In3P2As (P63mc, no. 186) by DFT-LDA → unit cell volume 307.9 Å³, number of formula units Z 2, volume per atom 25.66 Å³
Cs4Ge3S3 (Fmm2) by PET-OMat-S (machine-learned potential) → cell volume V 1537 Å³, number of atoms in the cell 40